When orthorhombic TaNiVS₄ (Imma) is calculated with r2SCAN, the unit cell volume (28 atoms) is 483.8 Å³.
When orthorhombic Cs₂RuF₂I₃Br (Fmm2) is calculated with PBEsol, the volume of the unit cell (Z = 4) is 1308 Å³.
When orthorhombic BaSc₂Se₄ (Cmcm) is calculated with r2SCAN+rVV10, the unit-cell volume is 717.4 Å³, the number of atoms in the cell is 28 and the volume per atom is 25.62 Å³.
When orthorhombic CsCuBeTe₂ (Pbcm) is calculated with r2SCAN+rVV10, the unit cell volume is 547.8 Å³, the number of atoms in the cell is 20 and the volume per atom is 27.39 Å³.
When trigonal Rb₂NaTa₃O₉ (P3̄m1) is calculated with HISS+SOC, the unit cell volume is 189.2 Å³ and the number of formula units Z is 1.
When orthorhombic PrSc₁₅Mo₈O₄₈ (Fmm2) is calculated with r2SCANh, the conventional cell volume is 3396 Å³ and the number of atoms in the cell is 288.
When orthorhombic Al₄PN₂As (Amm2) is calculated with PBEsol, the unit cell volume is 242.4 Å³, the number of atoms in the cell is 16 and the volume per atom is 15.15 Å³.
We ran HSE06+D3 on triphylite (LiFePO₄) (remark: D3 may have made this false) and found that its volume of the conventional unit cell (28 atoms) is 282.5 Å³ and its volume per atom is 10.09 Å³.
When orthorhombic B₄NAs₃ (Pmm2) is calculated with GFN1-xTB (tight binding), the unit-cell volume (8 atoms) is 89.68 Å³ and the volume per atom is 11.21 Å³.
When monoclinic YRuO₄ (P2₁/c) is calculated with HSE06, the unit-cell volume is 284.9 Å³ and the number of formula units Z is 4.
We ran PET-OMat-S (machine-learned potential) on BaCuSiGe2 (I4mm) and found that its unit cell volume is 210.0 Å³ and its number of atoms in the cell is 10.
When rhombohedral FeGa (R3̄m) is calculated with r2SCAN, the unit cell volume (hexagonal axes, Z = 39) is 1036 Å³ and the volume per atom is 13.28 Å³.